Calculated properties

| Compound | Space group | System | Functional | Result |
|---|---|---|---|---|
| tetragonal hafnium(II) hydride | - | ε_biax = -1.6% in the (001) plane | r²SCAN | basal-plane ρλ 18.23 10⁻¹⁶ Ω m²; ρλ figure of merit for c-axis transport 17.27 10⁻¹⁶ Ω m²; E_strained − E_unstrained 2.912 meV atom⁻¹; average in-plane stress (tensile positive) -3.037 GPa |
| cubic Cu₂In | Fd-3m, cubic | - | r2SCAN with the coupling to phonons | r2SCAN Sommerfeld coefficient 2.12 mJ/(mol K²) |